Calculated properties

formula; symmetry; case; method; remark; result; experiment
ZrFe4Al; F-43m; -; r²SCAN; -; "Ep,mid/Ep,max of the three principal plasma energies 1; total solar absorptance of a smooth, flat surface 40 %; visible light transmittance of a film 10 nm thick 21 %; localised surface plasmon Q factor (−ε1/ε2) for 633 nm light 0.00; reflectance at 633 nm 57 %; reflectivity difference ΔR between polarisations at λ = 633 nm 0 points"; -
Rb3Y(AsO4)2; P-3m1; -; r²SCAN; -; volume 17.3 A^3/atom; -
YCuMg30O32; P4/mmm; -; r²SCAN shifted to the HSE06 gap; -; "energy at which direct absorption first reaches 1 per micrometre 4.97 eV; theoretical absorption threshold measured from the band-gap energy 1.61 eV; energy at which direct absorption first reaches 10 per micrometre 7.24 eV; coefficient of direct absorption for 589 nm light 0.00 per μm; theoretical maximum power conversion efficiency of a 0.5 μm thick solar cell from direct absorption 0.1 %"; -
Li2PO2N; Cmc2_1; 300 K; r²SCAN; -; "phononic part of the thermal conductivity for heat flow along the crystallographic a axis 15 W/(m K); κ_lat (b axis) 18 W/(m K); phonon thermal conductivity parallel to c 23 W/(m K)"; -
Ba4NiTc2O12; R-3m; -; r²SCAN+U; -; magnetic moment per atom 0.11 μB/atom; -
P63/mmc La(0001) on P31c Si3N4(10-10); -; -; r²SCAN+rVV10 with HSE06 band edges; this method failed a lab check: a barrier's change between two metals on one substrate; "electron barrier height 3.30 eV; hole barrier height 2.84 eV"; -
LiBa5Nb4O15; R-3m; -; r²SCAN; -; electric field gradient Vzz at Li -0.03 ×10²¹ V/m²; -
Y2OS2; P2_1/c; substitutional Nd impurity at the Y site, Wyckoff 4e, x = 0.36, y = 0.55, z = 0.25; r²SCAN with HSE06 band edges; -; "number of unpaired spins in the +1 charge state (4f electrons not counted) 1; number of unpaired spins in the 0 charge state (4f electrons not counted) 0.00"; -
Ti4TaWAl6; C2/m; -; MACE-MPA-0 (machine-learned potential); -; "shear sound speed (polycrystalline) 3.175 km s⁻¹; Debye temperature from elastic wave velocities 420.2 K"; -
LaIn4; Imma; -; r²SCAN; -; "modulus of rigidity (G) 25 GPa; E 65 GPa"; -
Ca3Au2Ge; Cmmm; -; r²SCAN; -; volume 23.5 A^3/atom; -
cubic GaAs; -; -; HSE06+D3; -; "theoretical smallest valence-to-conduction band separation at the same k-point 1.61 eV; theoretical band gap with SOC 1.49 eV; volumetric mass density 5.44 g/cc; formation energy ΔEcp relative to the most competing phases -423 meV per atom"; band gap 1.43 eV (zincblende), band gap 1.43 eV (bulk), density 5.31 g/cm³ (cubic, 298 K)